Calculated properties

[PBE] VMo (Cmmm): unit-cell volume = 58.44 Å³, number of atoms in the cell = 4
[HSE06+D3] C16H12O2 (P21/c): unit-cell volume (Z = 4) = 1165 Å³
[PBEsol] AlScGa2O6 (R3): unit cell volume (hexagonal axes, Z = 3) = 297.4 Å³
[r2SCAN] ZnPtLa (P-6m2): volume of the unit cell (3 atoms) = 67.35 Å³, volume per atom = 22.45 Å³